Simulation summary

Compound & Symmetry & Theory & Result \\
\hline
Zr5Ge4 & P41212 & r2SCAN meta-GGA & modulus of rigidity (G) 77.8 GPa; Young's modulus 195 GPa; Poisson's ratio 0.25; ρ 7.13 g/cm³; bulk modulus 132 GPa; universal anisotropy 0.08 \\
Ni6Cu2N & Fm-3m & r2SCAN meta-GGA & modulus of rigidity (G) 71.4 GPa; Young's modulus 193 GPa; Poisson's ratio 0.35; ρ 8.89 g/cm³; bulk modulus 216 GPa; universal anisotropy 0.65 \\
U2Co2In & P4/mbm & r2SCAN meta-GGA & modulus of rigidity (G) 22.4 GPa; Young's modulus 62.0 GPa; Poisson's ratio 0.38; ρ 12.6 g/cm³; bulk modulus 85.7 GPa; universal anisotropy 12 \\
Sc3Rh4Si4 & Immm & r2SCAN meta-GGA & modulus of rigidity (G) 79 GPa; Young's modulus 206 GPa \\